Mg4InBi (P4/mmm) | r²SCAN | E_above_hull 13 meV per atom | cohesive energy Ec 2.11 eV/atom | electronic density of states at the Fermi level N(EF) 0.08 per eV per atom | bare linear specific-heat coefficient γb 1.08 mJ/(mol K²) | density ρ 4.35 g/cm3 | formation energy per atom including spin-orbit coupling -0.180 eV/atom
HoMo6Se8 (R-3) | r²SCAN | E_above_hull 19 meV per atom | electronic density of states at the Fermi level N(EF) 0.50 per eV per atom | bare linear specific-heat coefficient γb 17.7 mJ/(mol K²) | density ρ 7.42 g/cm3
Bi2Pt6P (C2/m, No. 12) | r²SCAN | E_above_hull 110 meV per atom | cohesive energy Ec 4.86 eV/atom | electronic density of states at the Fermi level N(EF) 0.68 per eV per atom | bare linear specific-heat coefficient γb 14.40 mJ/(mol K²) | density ρ 16.61 g/cm3 | formation energy per atom including spin-orbit coupling -0.086 eV/atom
Fe2Sb3 (R-3c, No. 167) | r²SCAN | E_above_hull 109 meV per atom | cohesive energy Ec 3.28 eV/atom | electronic density of states at the Fermi level N(EF) 0.53 per eV per atom | bare linear specific-heat coefficient γb 6.30 mJ/(mol K²) | density ρ 7.59 g/cm3 | formation energy per atom including spin-orbit coupling 0.111 eV/atom
AuRhLaSi2 (I-4m2, No. 119) | r²SCAN | E_above_hull 99 meV per atom | cohesive energy Ec 5.24 eV/atom | electronic density of states at the Fermi level N(EF) 0.65 per eV per atom | bare linear specific-heat coefficient γb 7.65 mJ/(mol K²) | density ρ 8.89 g/cm3 | formation energy per atom including spin-orbit coupling -0.834 eV/atom
SrAg2Al (R-3m) | r²SCAN | E_above_hull 35 meV per atom | cohesive energy Ec 3.04 eV/atom | electronic density of states at the Fermi level N(EF) 0.48 per eV per atom | bare linear specific-heat coefficient γb 4.48 mJ/(mol K²) | density ρ 5.55 g/cm3
BaK5I6 (C2/m, No. 12) | r2SCAN+rVV10 | E_above_hull 58 meV per atom | cohesive energy Ec 2.91 eV/atom | electronic density of states at the Fermi level N(EF) 0.44 per eV per atom | bare linear specific-heat coefficient γb 12.5 mJ/(mol K²) | density ρ 3.53 g/cm3 | formation energy per atom including spin-orbit coupling -1.601 eV/atom
NiCuI4 (C2, No. 5) | r2SCAN+U+rVV10 | E_above_hull 133 meV per atom | electronic density of states at the Fermi level N(EF) 0.75 per eV per atom | bare linear specific-heat coefficient γb 10.62 mJ/(mol K²) | density ρ 5.34 g/cm3 | formation energy per atom including spin-orbit coupling -0.143 eV/atom
Fe3V4Y2C3 (C2/c, No. 15) | r²SCAN | E_above_hull 53 meV per atom | cohesive energy Ec 5.66 eV/atom | electronic density of states at the Fermi level N(EF) 0.57 per eV per atom | bare linear specific-heat coefficient γb 16.0 mJ/(mol K²) | density ρ 6.12 g/cm3
Sc3PTe2 (C2/c, No. 15) | r²SCAN | E_above_hull 71 meV per atom | cohesive energy Ec 4.79 eV/atom | electronic density of states at the Fermi level N(EF) 0.60 per eV per atom | bare linear specific-heat coefficient γb 8.46 mJ/(mol K²) | density ρ 5.03 g/cm3 | formation energy per atom including spin-orbit coupling -1.447 eV/atom
ZnCo2Y2 (C2/c, No. 15) | r²SCAN | E_above_hull 86 meV per atom | cohesive energy Ec 3.98 eV/atom | electronic density of states at the Fermi level N(EF) 0.48 per eV per atom | bare linear specific-heat coefficient γb 5.65 mJ/(mol K²) | density ρ 6.44 g/cm3
CuPt6Zr (P4/mmm, No. 123) | r²SCAN | E_above_hull 0.0 meV per atom | cohesive energy Ec 6.10 eV/atom | electronic density of states at the Fermi level N(EF) 0.89 per eV per atom | bare linear specific-heat coefficient γb 16.80 mJ/(mol K²) | density ρ 17.92 g/cm3 | formation energy per atom including spin-orbit coupling -0.611 eV/atom
BaGe2 (P-3m1, No. 164) | r²SCAN | E_above_hull 26 meV per atom | cohesive energy Ec 3.87 eV/atom | electronic density of states at the Fermi level N(EF) 0.10 per eV per atom | bare linear specific-heat coefficient γb 0.69 mJ/(mol K²) | density ρ 5.60 g/cm3 [experiment: BaGe2 (orthorhombic BaSi2 type, Pnma): density 5.14 g/cm³]
AlCuNd (P-62m, No. 189) | r²SCAN | E_above_hull 0.0 meV per atom | electronic density of states at the Fermi level N(EF) 0.63 per eV per atom | bare linear specific-heat coefficient γb 4.44 mJ/(mol K²) | density ρ 6.36 g/cm3
In2ErPmTe4 (P2/m, No. 10) | r2SCAN+rVV10 (remark: 4f levels left out) | E_above_hull 33 meV per atom | electronic density of states at the Fermi level N(EF) 0.03 per eV per atom | bare linear specific-heat coefficient γb 0.48 mJ/(mol K²) | density ρ 6.51 g/cm3 | formation energy per atom including spin-orbit coupling -1.118 eV/atom
AgPt4Y (F-43m, No. 216) | r²SCAN | E_above_hull 0.0 meV per atom | cohesive energy Ec 5.74 eV/atom | electronic density of states at the Fermi level N(EF) 0.79 per eV per atom | bare linear specific-heat coefficient γb 11.16 mJ/(mol K²) | density ρ 15.24 g/cm3 | formation energy per atom including spin-orbit coupling -0.765 eV/atom